According to PET-OMAD-S (machine-learned potential), chalcopyrite cadmium tin arsenide (CdSnAs2) [#122] has an α_V/3 (300 K) of 5.615 10⁻⁶/K, an overall Grueneisen parameter (T = 300 K) of 0.641, an isobaric heat capacity at 300 K of 95.60 J/(mol K) and an entropy at 298.15 K of 159.48 J/(mol K). In experiments on CdSnAs2 (I-42d), the linear thermal expansion coefficient is 4.7 10⁻⁶/K (300 K), the heat capacity is 97.6 J/(mol K) and the standard entropy is 173.3 J/(mol K).
At the r²SCAN level, tetragonal Pd2NdSi2 [#139] shows a S_vib at 50 K of 16.5 J/(mol K), a S_vib at 100 K of 54.5 J/(mol K), a S_vib at 200 K of 118.0 J/(mol K), a S_vib at 298 K of 162.5 J/(mol K), a S_vib at 600 K of 245.5 J/(mol K) and a S_vib at 1000 K of 308.5 J/(mol K).
At the r²SCAN level, Ca2MnPd4As3 [P-4m2] shows a distance to the convex hull of 79 meV per atom, a crystal binding energy relative to isolated atoms of 4.01 eV per atom, a Fermi-level density of states of 0.50 per eV per atom, a bare Sommerfeld coefficient of 11.7 mJ/(mol K²) and a density ρ of 6.93 g/cm³.
According to r²SCAN, tetragonal In2YSr [#123] has a distance to the convex hull of 73 meV per atom, a crystal binding energy relative to isolated atoms of 3.20 eV per atom, a Fermi-level density of states of 0.57 per eV per atom, a bare Sommerfeld coefficient of 5.36 mJ/(mol K²) and a density ρ of 5.73 g/cm³.
At the r2SCAN+rVV10 level, amorphous tin gallium zinc oxide (Sn0.61Ga0.32Zn0.07O1.77) (remark: a learned potential made the glass) shows a vibrational entropy at 300 K of 2.33 k_B per atom and a zero-point energy of 69.2 meV per atom.
According to r²SCAN, tetragonal Pt4SrSi4 [#97] has a distance to the convex hull of 0.0 meV per atom, a crystal binding energy relative to isolated atoms of 5.67 eV per atom, a Fermi-level density of states of 0.14 per eV per atom, a bare Sommerfeld coefficient of 2.97 mJ/(mol K²), a density ρ of 9.97 g/cm³ and a formation energy with SOC of -0.850 eV per atom.
At the r2SCAN+rVV10 level, Ta2O5-Al2O3-BaO glass (molar ratio 64:16.2:19.8) (remark: a learned potential made the glass) shows a vibrational entropy at 300 K of 2.43 k_B per atom and a zero-point energy of 72.9 meV per atom.
According to PBEsol+DMFT, orthorhombic Ni2TiHf2 [#71] has a γ of 13.235 mJ/(mol K²).